Task: estimate the DFT (r2SCAN) result for Sc2Rh5GeSi2 in P4/mbm, no. 127.
Answer: ρλ product along the least favorable axis 42.9 ×10⁻¹⁶ Ω m²

Task: estimate the DFT (r2SCAN) result for Mg2BeHg9S6Te6 in Cm, no. 8.
Answer: calculated band gap 0.00 eV

Q: What does r2SCAN+rVV10 give for La6Si2Te3S in C2/m, no. 12?
A: The ε_2 at 0.5 eV excluding the intraband (Drude) term is 5.5, the ε_2 at 0.75 eV excluding the intraband (Drude) term is 3.5, the ε_2 at 1 eV excluding the intraband (Drude) term is 4.4, the ε_2 at 1.25 eV excluding the intraband (Drude) term is 8.2, the ε_2 at 1.5 eV excluding the intraband (Drude) term is 8.8 and the ε_2 at 2 eV excluding the intraband (Drude) term is 6.2.

Q: What does DFT (PBEsol) give for Sr2MgTeO6 in C2/m?
A: The low-frequency dielectric constant is 15.4.

Q: What does r2SCAN+rVV10 give for KTb(C2O4)(SO4)·H2O in P21/c, no. 14?
A: The V_zz at the K nucleus is -1.72 ×10²¹ V/m², the η_Q(K) is 0.30, the modulus of the potassium nuclear quadrupole coupling e²Qq/h is 2.51 MHz, the highest NQR transition frequency for K is 1.27 MHz, the V_zz at the S nucleus is -1.45 ×10²¹ V/m² and the η_Q(S) is 0.70.

Q: What does r2SCAN+rVV10 give for Sr3Au4Bi2 in C2/m, no. 12?
A: The mean Bader charge on strontium atoms is 1.45 e, the mean Bader charge on gold atoms is -0.80 e and the mean Bader charge on bismuth atoms is -0.57 e.

Q: What does DFT (r2SCAN) give for SrYAgIn in F-43m, no. 216?
A: The C11 is 56.3 GPa, the C12 is 43.3 GPa and the C44 is 29.8 GPa.

Task: estimate the hybrid DFT (HSE06) result for erbium(III) sulfide in Pnma, no. 62 (remark: 4f moments left out).
Answer: magnetization M 0.00 μB per atom

Task: estimate the DFT (r2SCAN) result for BaAl2TiO6 in R-3.
Answer: volume per atom 13.5 Å^3/atom

Q: What does r2SCAN shifted to the HSE06 gap give for Zn2HfF8 in C2/m?
A: The lowest photon energy with direct absorption coefficient α_dir ≥ 1 μm⁻¹ is 8.01 eV, the calculated absorption onset relative to the band gap is 0.81 eV, the lowest photon energy with direct absorption coefficient α_dir ≥ 10 μm⁻¹ is 8.82 eV, the optical absorption coefficient for vertical transitions at a wavelength of 589 nm is 0.00 per μm and the limiting efficiency of a 0.5-micrometre-thick solar cell based on the direct absorption spectrum is 0.0 %.

Task: estimate the hybrid DFT (HSE06) result for n-type carriers in NaDyS2 in R-3m, no. 166.
Answer: 600 K Seebeck coefficient when doped to 1e+18 carriers per cubic centimeter -619 uV/K, 600 K Seebeck coefficient when doped to 1e+19 carriers per cubic centimeter -422 uV/K, 600 K Seebeck coefficient when doped to 1e+20 carriers per cubic centimeter -230 uV/K and 600 K Seebeck coefficient when doped to 1e+21 carriers per cubic centimeter -80 uV/K

Q: What does DFT (r2SCAN) give for SrY2Pt9 in R-3m, no. 166?
A: The V_zz at the Sr nucleus is 8.76 ×10²¹ V/m², the η_Q(Sr) is 0.00, the modulus of the strontium nuclear quadrupole coupling e²Qq/h is 64.6 MHz, the highest NQR transition frequency for Sr is 10.8 MHz, the V_zz at the Y nucleus is 1.86 ×10²¹ V/m² and the η_Q(Y) is 0.00.